First-principles data

## HfTi3Zr4O4 (space group P3m1, #156)
r2SCAN meta-GGA results
unit cell volume (12 atoms): 174.5 Å³
volume per atom: 14.54 Å³

## ScW (space group P4/nmm, #129)
DFT (PBEsol) results
unit-cell volume: 76.77 Å³
number of atoms in the cell: 4

## molybdenum(V) fluoride (space group C2/m, #12)
DFT (PBEsol) results
remark: it relaxed far from the starting structure
unit cell volume: 910.6 Å³
number of formula units Z: 8

## BiCdO2Cl (space group R-3m)
r²SCAN+rVV10 results
unit-cell volume (hexagonal axes): 597.3 Å³
number of atoms in the cell: 30

## C6H3I3 (space group C2/c)
PET-OMAD-S+D3(BJ) (machine-learned potential) results
volume of the unit cell (Z = 4): 828.8 Å³

## RbMnAsCl6 (space group P312, #149)
r²SCAN+U+rVV10 results
volume of the unit cell (Z = 1): 265.0 Å³
volume per atom: 29.44 Å³

## MgSiF6 (space group R-3)
r²SCAN+rVV10 results
unit-cell volume (hexagonal axes): 258.2 Å³
number of atoms in the cell: 24
volume per atom: 10.76 Å³

## NaBeSb (space group P63/mmc, #194)
DFT-LDA results
unit cell volume (6 atoms): 129.8 Å³

## K6AsBi (space group P-6m2)
HSE06 hybrid DFT results
cell volume V: 333.3 Å³
number of atoms in the cell: 8
volume per atom: 41.67 Å³

## dilanthanum triselenide (space group R-3c, #167)
AM05 results
volume of the unit cell (hexagonal axes, Z = 6): 980.1 Å³

## Ba3Ag2Sn2 (space group C2/m, #12)
r2SCAN meta-GGA results
volume of the conventional unit cell: 499.9 Å³
number of formula units Z: 2

## ScRhAl5 (space group P4/mmm, #123)
r2SCAN meta-GGA results
cell volume (7 atoms): 118.1 Å³
volume per atom: 16.87 Å³

## Li2RbPSeS3 (space group Cm, #8)
r2SCAN meta-GGA results
cell volume V (Z = 2): 374.2 Å³

## Nb2MoAl (space group P42/mmc, #131)
DFT (PBEsol) results
cell volume: 263.3 Å³
number of atoms in the cell: 16

## V5W2Cr (space group I4/mmm, #139)
SevenNet-0 (machine-learned potential) results
volume of the unit cell (Z = 2): 218.7 Å³

## MgZrRhIn (space group F-43m, #216)
PET-MAD-S 1.6 (machine-learned potential) results
cell volume: 289.6 Å³
number of atoms in the cell: 16
volume per atom: 18.10 Å³